InTl3O6 [Ibca, #73] / the study of doping limits (r²SCAN, against HSE06's band edges) / E_CBM − E_pin for n-type doping -2.43 eV / E_F − E_V at the p-type doping limit 1.02 eV
Cu2InGaTe4 [I-4] / the study of doping limits (r²SCAN, against HSE06's band edges) / E_CBM − E_pin for n-type doping 0.42 eV / E_F − E_V at the p-type doping limit -0.30 eV / lower of the n-type and p-type doping limits -0.30 eV
roquesite (InCuS2) / the study of doping limits (r²SCAN, against HSE06's band edges) / E_CBM − E_pin for n-type doping -0.26 eV / E_F − E_V at the p-type doping limit -0.15 eV
Ca2RaO3 [P-3m1, #164] / the study of doping limits (r²SCAN, against HSE06's band edges) / E_CBM − E_pin for n-type doping 0.34 eV / E_F − E_V at the p-type doping limit 0.48 eV